formula, space group, theory, result
ordered Zr₀.₅Ti₀.₅Co₂, No. 216, r2SCAN meta-GGA, absorptive part of the interband relative permittivity at 3 eV 21; absorptive part of the interband relative permittivity at 5 eV 7.8
Sr3Au2, R-3, r2SCAN meta-GGA, vibrational free energy at 50 K 12 meV per atom; vibrational free energy at 100 K 1 meV per atom; vibrational free energy at 200 K -35 meV per atom; vibrational free energy at 298 K -84 meV per atom; vibrational free energy at 600 K -278 meV per atom; vibrational free energy at 1000 K -596 meV per atom